SevenNet-l3i5 (machine-learned potential) predicts that cubic V<sub>6</sub>AlIn (space group #200) has a unit-cell volume of 119.0 Å³, a number of formula units Z of 1 and a volume per atom of 14.87 Å³. r2SCAN gives orthorhombic Th<sub>2</sub>Se<sub>5</sub> (space group #60) a unit-cell volume of 692.2 Å³ and a number of formula units Z of 4. HSE06 predicts that trigonal ScCrTeO<sub>6</sub> (space group #150) has a unit-cell volume (27 atoms) of 299.2 Å³. r²SCAN+rVV10 gives trigonal gallia (Ga<sub>2</sub>O<sub>3</sub>) (space group #164) a unit-cell volume of 162.2 Å³, a number of formula units Z of 3 and a volume per atom of 10.81 Å³. r²SCAN+rVV10 predicts that orthorhombic Ba<sub>5</sub>Sn<sub>2</sub>As<sub>6</sub> (space group #55) has a unit-cell volume (Z = 2) of 846.3 Å³ and a volume per atom of 32.55 Å³. r2SCAN gives hexagonal Ba<sub>4</sub>Nb<sub>2</sub>O<sub>9</sub> (space group #174) a unit-cell volume (Z = 3) of 781.2 Å³. MACE-MPA-0 (machine-learned potential) predicts that orthorhombic SnGe (space group #51) has a unit-cell volume of 117.4 Å³ and a number of formula units Z of 2. r2SCAN predicts that trigonal NdAlSi<sub>2</sub> (space group #164) has a unit-cell volume of 166.5 Å³ and a number of formula units Z of 2. rigid-ion Morse (force field) predicts that Ruddlesden-Popper Sr<sub>3</sub>Fe<sub>2</sub>O<sub>6</sub> has a unit-cell volume of 306.8 Å³ and a number of formula units Z of 2. PET-OMat-S (machine-learned potential) gives tetragonal NiCuAl<sub>2</sub> (space group #123) a unit-cell volume of 50.30 Å³ and a number of formula units Z of 1. r²SCAN+rVV10 gives trigonal Nb<sub>4</sub>P<sub>3</sub>N (space group #162) a unit-cell volume of 940.2 Å³, a number of formula units Z of 8 and a volume per atom of 14.69 Å³. HSEsol gives orthorhombic Rb<sub>2</sub>Te<sub>3</sub> (space group #62) a unit-cell volume (20 atoms) of 790.8 Å³.